{"compound": "CsCl-type SrS", "method": "SOGGA11-X", "calculated minimum direct band gap [eV]": 4.581, "expt.": "SrS (NaCl type, Fm-3m): smallest direct gap = 4.83 eV (single crystal, 2 K, direct gap at X point)"}
{"compound": "hexagonal Zr(0001)/orthorhombic Bi2TeO5(100) stack", "method": "r²SCAN+rVV10", "remark": "this method failed a lab check: work of separation", "interfacial work of separation [J m⁻²]": 5.19}
{"compound": "L12 NiPt3", "method": "r²SCAN", "cohesive energy per atom [eV/atom]": 5.51, "mass density [g/cm^3]": 18.73, "DFT+SOC formation energy [eV/atom]": -0.078}
{"compound": "hexagonal Zr(10-10)/cubic CaO(100) stack", "method": "r²SCAN+rVV10", "closest atomic contact across the interface [angstrom]": 2.20, "dipole potential step across the interface [eV]": 3.08}
{"compound": "Y3Mg2RhPt2Zn", "space_group": "Amm2", "method": "r²SCAN", "bulk modulus K [GPa]": 94}
{"compound": "tetragonal Mg2CdZnS4", "space_group": "I-42m", "method": "r²SCAN", "largest longitudinal piezoelectric stress constant [C/m2]": 0.31, "maximum d33 over all directions [pC/N]": 4.7, "largest shear piezoelectric strain coefficient [pC/N]": 8.4, "unsigned hydrostatic piezo coefficient dh [pC/N]": 0.0, "largest longitudinal open-circuit electric field per unit uniaxial stress [mV m/N]": 68.4, "highest electromechanical coupling constant K² (thickness mode) [%]": 1.3}
{"compound": "SnTe5", "system": "slab model of the (100) surface, ≈11 Å thick, Te → S substitution at the outermost Te sites", "method": "PBEsol+SOC", "WF [eV]": 5.71}
{"compound": "Ba2HfZrN4", "space_group": "P4mm", "system": "at 600 K", "method": "r²SCAN", "median phonon mean free path for heat conduction [nm]": 4.4, "median group speed of heat-conducting phonon modes [km/s]": 2.4, "κ-weighted median phonon relaxation time [ps]": 2.7}